When PdCu5TiY (Pmm2, No. 25) is calculated with SevenNet-l3i5 (machine-learned potential), the cell volume V is 120.5 Å³, the number of atoms in the cell is 8 and the volume per atom is 15.06 Å³.

We ran r²SCAN+rVV10 on BiSrLi (Pnma, No. 62) and found that its unit cell volume is 342.7 Å³ and its number of formula units Z is 4.

We ran GGA-PBE on NiCs2As2 (Cmcm, No. 63) and found that its unit cell volume (20 atoms) is 663.2 Å³ and its volume per atom is 33.16 Å³.

When delafossite cuprous ferrite is calculated with r²SCAN+U+rVV10, the volume of the unit cell (hexagonal axes) is 136.2 Å³ and the number of formula units Z is 3.

We ran GGA-PBEsol on Ge3SSeTe (Imm2, No. 44) and found that its unit cell volume (12 atoms) is 270.6 Å³.

When TaAsTe (Immm, No. 71) is calculated with GGA-PBEsol, the unit-cell volume (12 atoms) is 245.7 Å³.

We ran rev-vdW-DF2 on CNH6F (R3m) and found that its cell volume V (hexagonal axes, 27 atoms) is 224.9 Å³.

We ran GGA-PBEsol on Sr3SiO (Pnma) and found that its unit cell volume (20 atoms) is 501.6 Å³.

When TaBaO3 (Pm-3m, No. 221) is calculated with vdW-DF-cx, the cell volume (5 atoms) is 68.26 Å³.

We ran PBE0-1/3 on ZnHfN2 (R-3m) and found that its volume of the conventional unit cell (hexagonal axes, 12 atoms) is 163.6 Å³ and its volume per atom is 13.63 Å³.

We ran r²SCAN on SrZnO2 (strontium zinc oxide) (P3_121, No. 152) and found that its cell volume V (12 atoms) is 182.2 Å³.

When fcc palladium is calculated with EAM (force field), the volume of the unit cell (4 atoms) is 58.88 Å³.

When Na2Ta4O11 (R-3c) is calculated with r²SCAN+D3, the conventional cell volume (hexagonal axes, Z = 6) is 1216 Å³.

We ran HSEsol on AlGaTc2GeSi (P4mm, No. 99) and found that its cell volume is 80.70 Å³ and its number of formula units Z is 1.

We ran SOGGA on Al3NiCuIrZr3 (P-6, No. 174) and found that its unit cell volume (9 atoms) is 145.9 Å³.

We ran r²SCAN on HfZrCN (Cm, No. 8) and found that its unit-cell volume is 196.3 Å³ and its number of formula units Z is 4.